First-principles data

PtVS₃Se in P3m1, spins ferromagnetic by r²SCAN => magnetic moment 0.17 μB per atom
CuYSTe in R-3m by GGA-PBEsol => volume 22.7 Å³ per atom